We ran DFT-r2SCAN on Hf4C3O in Cmmm (remark: the crystal is unstable) and found that its energy released on reaction with solid magnesium is 0.80 eV per Mg atom.